Computed values

compound; symmetry; system; functional; result
InOCl/WSe2 vdW heterojunction; -; -; HSE06 with r2SCAN's spin-orbit shift; "calculated E_g(WSe2) 1.72 eV; calculated E_g(InOCl) 4.25 eV"
Co4PrB4; P4_2/n, tetragonal; -; DFT (r2SCAN); ρ_calc 7.41 g/cc
ScPS4; P-1, triclinic; (001) plane strained biaxially by -1.5%; r2SCAN+D3(BJ); CBM effective mass 1.00 m0
CoFe5Sc2B2; P4/mbm, tetragonal; -; DFT (r2SCAN); calculated energy band gap 0.0 eV
PtIr5Mg2B2; P4/mbm, tetragonal; -; DFT (r2SCAN); "real part of the dielectric function at 633 nm -0.07; imaginary part of the dielectric function at 633 nm 27"
CuPd6Fe; P4/mmm, tetragonal; -; DFT (PBEsol); "majority-spin plasma energy 4.9 eV; majority-spin DOS at E_F 0.40 per eV per atom; EPC constant λ (majority spin) 0.19; electron–phonon transport coupling constant λ_tr for majority-spin carriers 0.18; ħω_p (minority spin) 3.1 eV; N(E_F) for minority spin 0.68 per eV per atom"
Fe(SeO4)Cl; P4/nmm; -; r2SCAN+U; "avg. Bader vol. (Fe) 8.0 Å³; avg. Bader vol. (Se) 7.8 Å³; avg. Bader vol. (Cl) 27.2 Å³; avg. Bader vol. (O) 15.2 Å³"
PbSr3O4; Amm2, orthorhombic; -; rVV10; "reciprocal of the direction-averaged inverse hole effective mass 0.218 m0; highest zone-center phonon frequency of the computed cell 281.2 cm⁻¹"
PdNiSrSi2; I-4m2, tetragonal; -; DFT (r2SCAN); "intraband plasma frequency 5.33 eV; root-mean-square Fermi velocity 5.81 ×10⁵ m/s; resistivity–mean free path product (ρλ) 10.5 ×10⁻¹⁶ Ω m²; smallest principal plasma frequency 5.29 eV; largest principal plasma frequency 5.34 eV; ρλ product along the best axis 9.74 ×10⁻¹⁶ Ω m²"
Ta2Sn4Hf2O13; C222_1, orthorhombic; -; hybrid DFT (HSE06); calculated E_g^dir 2.36 eV
TlGdPo2; R-3m, rhombohedral; -; r2SCAN+rVV10; largest sphere-integrated spin magnetic moment 7.06 μB
Sn5InCa2; Pbam, orthorhombic; -; DFT (r2SCAN); DOS(E_F) (with SOC) 0.45 per eV per atom